DFT results

At the r²SCAN level, Ni3Ga2Al (space group P-3m1) shows a 3p-projected electron count per Al site in the occupied bands of 2.3 and a DOS-weighted average of E − EF over occupied Al 3p states of -4.83 eV. At the r²SCAN level, Ca3Pd7P2 (space group Cmmm) shows a 4d-projected electron count per Pd site in the occupied bands of 9.4, a DOS-weighted average of E − EF over occupied Pd 4d states of -3.19 eV, a 3p-projected electron count per P site in the occupied bands of 3.8 and a DOS-weighted average of E − EF over occupied P 3p states of -4.56 eV. According to r²SCAN, Li2BaGeS4 (space group I-42m) has a 5p-projected electron count per Ba site in the occupied bands of 6.0, a barium 5p band centre (filled states only, valence band top at zero) of -11.69 eV, a 4s-projected electron count per Ge site in the occupied bands of 1.2, a germanium 4s band centre (filled states only, valence band top at zero) of -9.56 eV, a 4p-projected electron count per Ge site in the occupied bands of 2.2 and a 3p-projected electron count per S site in the occupied bands of 5.0. According to r²SCAN+rVV10, Cd2SrCs2Te4 (space group C2/m) has a 5p-projected electron count per Cs site in the occupied bands of 6.0, a cesium 5p band centre (filled states only, valence band top at zero) of -8.51 eV, a 4d-projected electron count per Cd site in the occupied bands of 10, a cadmium 4d band centre (filled states only, valence band top at zero) of -8.39 eV, a 5s-projected electron count per Te site in the occupied bands of 1.9 and a tellurium 5s band centre (filled states only, valence band top at zero) of -10.17 eV. According to r²SCAN+rVV10, Ba2Pd4BiSb3 (space group P-4m2) has a 5p-projected electron count per Ba site in the occupied bands of 6.0, a DOS-weighted average of E − EF over occupied Ba 5p states of -13.46 eV, a 4d-projected electron count per Pd site in the occupied bands of 9.4, a DOS-weighted average of E − EF over occupied Pd 4d states of -3.11 eV, a 6s-projected electron count per Bi site in the occupied bands of 1.8 and a DOS-weighted average of E − EF over occupied Bi 6s states of -11.05 eV. According to r²SCAN, LaMgGa (space group Pnma) has a 4p-projected electron count per Ga site in the occupied bands of 2.5 and a DOS-weighted average of E − EF over occupied Ga 4p states of -1.42 eV. At the r²SCAN level, Ga9InY2 (space group P4/mmm) shows a 4s-projected electron count per Ga site in the occupied bands of 1.2, a DOS-weighted average of E − EF over occupied Ga 4s states of -5.73 eV, a 4p-projected electron count per Ga site in the occupied bands of 1.9 and a DOS-weighted average of E − EF over occupied Ga 4p states of -3.52 eV. According to r²SCAN+rVV10, CuLaPBr (space group R-3m) has a 5d-projected electron count per La site in the occupied bands of 2.0, a 4f-projected electron count per La site in the occupied bands of 0.2, a lanthanum 4f band centre (filled states only, valence band top at zero) of -2.02 eV, a 3d-projected electron count per Cu site in the occupied bands of 9.7, a copper 3d band centre (filled states only, valence band top at zero) of -2.51 eV and a 3p-projected electron count per P site in the occupied bands of 4.0. According to r²SCAN+rVV10, C14H10Hg2S2 (space group P-1) has a 3p-projected electron count per S site in the occupied bands of 3.9 and a sulfur 3p band centre (filled states only, valence band top at zero) of -4.21 eV. At the r²SCAN level, MnBaLiS3 (space group P21/m) shows a 5p-projected electron count per Ba site in the occupied bands of 6.0, a barium 5p band centre (filled states only, valence band top at zero) of -12.83 eV, a 3d-projected electron count per Mn site in the occupied bands of 5.3, a manganese 3d band centre (filled states only, valence band top at zero) of -2.90 eV, a 3p-projected electron count per S site in the occupied bands of 5.1 and a sulfur 3p band centre (filled states only, valence band top at zero) of -2.43 eV. At the r²SCAN+rVV10 level, SnInSe (space group I4/mmm) shows a 5s-projected electron count per In site in the occupied bands of 1.3, a DOS-weighted average of E − EF over occupied In 5s states of -4.85 eV, a 5p-projected electron count per In site in the occupied bands of 1.4, a 5s-projected electron count per Sn site in the occupied bands of 1.5, a DOS-weighted average of E − EF over occupied Sn 5s states of -7.13 eV and a 5p-projected electron count per Sn site in the occupied bands of 2.4. According to r²SCAN, OsCaSi (space group P4/nmm) has a 5d-projected electron count per Os site in the occupied bands of 7.5, a DOS-weighted average of E − EF over occupied Os 5d states of -2.53 eV, a 3p-projected electron count per Si site in the occupied bands of 3.2 and a DOS-weighted average of E − EF over occupied Si 3p states of -3.42 eV. At the r²SCAN+U level, Ba10MgMn6O24F2 (space group P1) shows a 2p-projected electron count per F site in the occupied bands of 5.8 and a fluorine 2p band centre (filled states only, valence band top at zero) of -4.53 eV. According to r²SCAN, LiTaSeS (space group P63mc) has a 5d-projected electron count per Ta site in the occupied bands of 4.1, a tantalum 5d band centre (filled states only, valence band top at zero) of -3.59 eV, a 4p-projected electron count per Se site in the occupied bands of 4.6, a selenium 4p band centre (filled states only, valence band top at zero) of -4.56 eV, a 3p-projected electron count per S site in the occupied bands of 4.7 and a sulfur 3p band centre (filled states only, valence band top at zero) of -5.02 eV. At the r²SCAN level, palladium diselenide (space group Pnnm) shows a 4d-projected electron count per Pd site in the occupied bands of 9.0, a DOS-weighted average of E − EF over occupied Pd 4d states of -3.34 eV, a 4p-projected electron count per Se site in the occupied bands of 4.2 and a DOS-weighted average of E − EF over occupied Se 4p states of -4.38 eV. According to r²SCAN, Ba2DyReO6 (space group Fm-3m) has a 2p-projected electron count per O site in the occupied bands of 5.0 and a DOS-weighted average of E − EF over occupied O 2p states of -4.43 eV. At the r²SCAN level, Cu3Y2Si (space group Fmmm) shows a 4d-projected electron count per Y site in the occupied bands of 2.2, a DOS-weighted average of E − EF over occupied Y 4d states of -2.39 eV, a 3d-projected electron count per Cu site in the occupied bands of 9.7, a DOS-weighted average of E − EF over occupied Cu 3d states of -3.29 eV, a 3p-projected electron count per Si site in the occupied bands of 3.4 and a DOS-weighted average of E − EF over occupied Si 3p states of -2.69 eV. At the r²SCAN level, FeBaNaH6 (space group F-43m) shows a 5p-projected electron count per Ba site in the occupied bands of 6.0, a barium 5p band centre (filled states only, valence band top at zero) of -12.34 eV, a 3d-projected electron count per Fe site in the occupied bands of 6.9, an iron 3d band centre (filled states only, valence band top at zero) of -1.50 eV, a 1s-projected electron count per H site in the occupied bands of 1.4 and a hydrogen 1s band centre (filled states only, valence band top at zero) of -3.03 eV. According to r²SCAN, AgPd9Ta2 (space group P4/mmm) has a 5d-projected electron count per Ta site in the occupied bands of 3.6, a DOS-weighted average of E − EF over occupied Ta 5d states of -3.69 eV, a 4d-projected electron count per Pd site in the occupied bands of 9.3, a DOS-weighted average of E − EF over occupied Pd 4d states of -3.36 eV, a 4d-projected electron count per Ag site in the occupied bands of 9.8 and a DOS-weighted average of E − EF over occupied Ag 4d states of -4.20 eV. At the r²SCAN level, PtFe4Ti5 (space group P4/mmm) shows a 3d-projected electron count per Ti site in the occupied bands of 2.9, a DOS-weighted average of E − EF over occupied Ti 3d states of -2.12 eV, a 3d-projected electron count per Fe site in the occupied bands of 6.9, a DOS-weighted average of E − EF over occupied Fe 3d states of -2.10 eV, a 5d-projected electron count per Pt site in the occupied bands of 8.9 and a DOS-weighted average of E − EF over occupied Pt 5d states of -4.47 eV. At the r²SCAN level, GaRhNiLaSb (space group P4/nmm) shows a 4d-projected electron count per Rh site in the occupied bands of 8.4, a DOS-weighted average of E − EF over occupied Rh 4d states of -2.72 eV, a 4s-projected electron count per Ga site in the occupied bands of 1.2, a DOS-weighted average of E − EF over occupied Ga 4s states of -6.36 eV, a 4p-projected electron count per Ga site in the occupied bands of 2.3 and a DOS-weighted average of E − EF over occupied Ga 4p states of -2.64 eV. According to r²SCAN+rVV10, Sn4Sb3 (space group R-3m) has a 5p-projected electron count per Sb site in the occupied bands of 3.4 and a DOS-weighted average of E − EF over occupied Sb 5p states of -2.94 eV. According to r²SCAN, SnLa8Ge5 (space group I-4) has a 5d-projected electron count per La site in the occupied bands of 2.0, a DOS-weighted average of E − EF over occupied La 5d states of -1.83 eV, a 4f-projected electron count per La site in the occupied bands of 0.1, a DOS-weighted average of E − EF over occupied La 4f states of -1.14 eV, a 5s-projected electron count per Sn site in the occupied bands of 1.3 and a DOS-weighted average of E − EF over occupied Sn 5s states of -6.84 eV. At the r²SCAN level, Ca3NS (space group C2/c) shows a 2p-projected electron count per N site in the occupied bands of 4.9, a nitrogen 2p band centre (filled states only, valence band top at zero) of -1.82 eV, a 3p-projected electron count per S site in the occupied bands of 5.4 and a sulfur 3p band centre (filled states only, valence band top at zero) of -3.45 eV.